{"formula": "Mo₅Co", "sg": "No. 12", "xc": "MACE-MPA-0 (machine-learned potential)", "lowest q = 0 optical phonon frequency ν_opt (minus sign if imaginary) [cm⁻¹]": -64.53}
{"formula": "Ba3Ti2S6", "sg": "I4/mmm", "xc": "MACE-MPA-0 (machine-learned potential)", "lowest q = 0 optical phonon frequency ν_opt (minus sign if imaginary) [cm⁻¹]": 43.07}
{"formula": "ordered Sc₀.₂₅Ga₀.₅Al₀.₂₅N", "sg": "No. 65", "xc": "PET-MAD-S 1.6 (machine-learned potential)", "lowest q = 0 optical phonon frequency ν_opt (minus sign if imaginary) [cm⁻¹]": 146.0}
{"formula": "ordered HgS₀.₂₅Se₀.₅Te₀.₂₅", "sg": "No. 12", "case": "constrained to the Sn₄SSe₂Te lattice", "xc": "r2SCAN meta-GGA", "lowest q = 0 optical phonon frequency ν_opt (minus sign if imaginary) [cm⁻¹]": -116.9}
{"formula": "CdIn₂PbO₆", "sg": "No. 146", "xc": "GGA-PBEsol", "lowest q = 0 optical phonon frequency ν_opt (minus sign if imaginary) [cm⁻¹]": 96.99}
{"formula": "Pd₃In", "sg": "No. 221", "case": "-1% strain applied along the [001] axis", "xc": "DFT-LDA", "lowest q = 0 optical phonon frequency ν_opt (minus sign if imaginary) [cm⁻¹]": 126.0}
{"formula": "monoclinic WO3", "sg": "P21/c", "xc": "GGA-PBEsol", "remark": "doubtful: the cells may differ in a second way, such as a distortion that only some of them made, so their differences needn't come from the stated change", "lowest q = 0 optical phonon frequency ν_opt (minus sign if imaginary) [cm⁻¹]": 27.11}
{"formula": "ordered Ga₀.₈Al₀.₂P₀.₆As₀.₄", "sg": "No. 160", "xc": "PET-MAD-S 1.6 (machine-learned potential)", "lowest q = 0 optical phonon frequency ν_opt (minus sign if imaginary) [cm⁻¹]": 48.06, "κ_l,avg (300 K) [W/(m·K)]": 28.62, "basal-plane (⊥ c) lattice thermal conductivity at T = 300 K [W/(m·K)]": 33.65, "lattice thermal conductivity parallel to c (300 K) [W/(m·K)]": 18.56, "average κ_L at 300 K (isotopically pure) [W/(m·K)]": 29.19}
{"formula": "AuAg₂Sb₄", "sg": "No. 12", "xc": "GGA-PBEsol", "lowest q = 0 optical phonon frequency ν_opt (minus sign if imaginary) [cm⁻¹]": 24.30}
{"formula": "hcp silver", "sg": "No. 194", "case": "biaxial ε_∥ = +1%, (11-20) plane", "xc": "GGA-PBEsol", "lowest q = 0 optical phonon frequency ν_opt (minus sign if imaginary) [cm⁻¹]": 63.08}
{"formula": "Ti₃N", "sg": "No. 182", "xc": "MACE-MPA-0 (machine-learned potential)", "lowest q = 0 optical phonon frequency ν_opt (minus sign if imaginary) [cm⁻¹]": 121.4}
{"formula": "ordered Ge₀.₅Si₂.₅C", "sg": "No. 25", "case": "uniaxially strained by +3.6% along [100], zero transverse strain", "xc": "GFN1-xTB (tight binding)", "lowest q = 0 optical phonon frequency ν_opt (minus sign if imaginary) [cm⁻¹]": 105.6}